Simulation summary

When a random mixed crystal of Ti0.476Hf1.524Cu (I4/mmm, #139) is calculated with r²SCAN, the E_mix is 17.5 meV atom⁻¹, the Ω (regular solution model) is 0.145 eV per shared site, the density is 11.16 g/cm3 and the relative volume deviation from Vegard's law is 0.4 %.
We ran r²SCAN on a random mixed crystal of Zr2Co0.25Ir0.75 (I4/mcm, #140) and found that its E_mix is 0.1 meV atom⁻¹, its Ω (regular solution model) is 0.001 eV per shared site, its net spin magnetization is 0.00 μ_B/atom, its density is 9.47 g/cm3 and its relative volume deviation from Vegard's law is 0.2 %.
We ran r2SCAN+U on a random alloy of Lu0.625Y0.375VO3 (Pnma) and found that its E_mix is 1.3 meV atom⁻¹, its Ω (regular solution model) is 0.029 eV per shared site, its net spin magnetization is 0.40 μ_B/atom, its density is 7.25 g/cm3 and its relative volume deviation from Vegard's law is 0.0 %.
We ran r²SCAN on a random mixed crystal of Hf0.375Zr0.625O2 (Pbca, #61) and found that its E_mix is 0.4 meV atom⁻¹, its Ω (regular solution model) is 0.005 eV per shared site, its density is 7.70 g/cm3 and its relative volume deviation from Vegard's law is 0.0 %.
We ran r²SCAN on a random mixed crystal of Ti2Al0.25Ga0.75C (P6_3/mmc, #194) and found that its E_mix is 2.3 meV atom⁻¹, its Ω (regular solution model) is 0.049 eV per shared site, its density is 5.06 g/cm3 and its relative volume deviation from Vegard's law is 0.0 %.
When a random mixed crystal of CaV0.375Sn0.625O3 (Pnma, #62) is calculated with r2SCAN+U, the E_mix is 23.1 meV atom⁻¹, the Ω (regular solution model) is 0.492 eV per shared site and the density is 5.10 g/cm3.
When a random mixed crystal of Fe0.25Cr0.75 (Im-3m, #229) is calculated with r²SCAN (remark: One of its two starts of the spins gave no result, and may have been far lower, so its energies are only upper limits), the E_mix is 217.7 meV atom⁻¹, the Ω (regular solution model) is 1.161 eV per shared site, the density is 6.94 g/cm3 and the relative volume deviation from Vegard's law is 0.0 %.
We ran r²SCAN on a random alloy of Nb3Te0.5Bi0.5 (Pm-3n) and found that its E_mix is -5.0 meV atom⁻¹, its Ω (regular solution model) is -0.080 eV per shared site, its density is 9.92 g/cm3 and its relative volume deviation from Vegard's law is -0.1 %.
We ran r²SCAN on a random alloy of Ta0.5Nb0.5 (Im-3m) and found that its E_mix is -3.1 meV atom⁻¹, its Ω (regular solution model) is -0.013 eV per shared site, its density is 12.6 g/cm3 and its relative volume deviation from Vegard's law is 0.1 %.
When a random mixed crystal of Pd0.254Rh0.746 (Fm-3m, #225) is calculated with r²SCAN, the E_mix is 60.4 meV atom⁻¹, the Ω (regular solution model) is 0.319 eV per shared site, the net spin magnetization is 0.00 μ_B/atom, the density is 12.3 g/cm3 and the relative volume deviation from Vegard's law is -0.1 %.
We ran r²SCAN on a random mixed crystal of GdTa0.375Nb0.625O4 (C2/c, #15) and found that its E_mix is 0.4 meV atom⁻¹, its Ω (regular solution model) is 0.009 eV per shared site, its net spin magnetization is 0.00 μ_B/atom, its density is 7.58 g/cm3 and its relative volume deviation from Vegard's law is -0.1 %.
We ran r²SCAN on a random mixed crystal of Cu2Hg0.75Fe0.25SiS4 (Pmn2_1, #31) and found that its E_mix is 2.8 meV atom⁻¹, its Ω (regular solution model) is 0.121 eV per shared site, its net spin magnetization is 0.00 μ_B/atom, its density is 4.92 g/cm3 and its relative volume deviation from Vegard's law is 0.0 %.
We ran r2SCAN+rVV10 on a random mixed crystal of MgSe0.889S0.111 (F-43m, #216) and found that its E_mix is 2.1 meV atom⁻¹, its Ω (regular solution model) is 0.042 eV per shared site, its density is 3.18 g/cm3 and its relative volume deviation from Vegard's law is 0.0 %.
We ran r2SCAN+rVV10 on a random mixed crystal of CdSe0.629S0.371 (F-43m, #216) and found that its E_mix is 3.4 meV atom⁻¹, its Ω (regular solution model) is 0.029 eV per shared site, its density is 5.33 g/cm3 and its relative volume deviation from Vegard's law is -0.1 %.
When a random mixed crystal of Zr0.743Po0.257O2 (Fm-3m, #225) is calculated with r²SCAN (remark: The cell didn't keep the structure that is given, since its atoms lie 0.38 Å (rms) from their sites, so its values are those of a distorted form), the E_mix is 0.2 meV atom⁻¹, the Ω (regular solution model) is 0.004 eV per shared site, the density is 7.02 g/cm3 and the relative volume deviation from Vegard's law is 4.3 %.
We ran r2SCAN+rVV10 on a random alloy of Cu0.5Ag0.5AlTe2 (I-42d) and found that its E_mix is 5.7 meV atom⁻¹, its Ω (regular solution model) is 0.092 eV per shared site, its density is 5.34 g/cm3 and its relative volume deviation from Vegard's law is -0.1 %.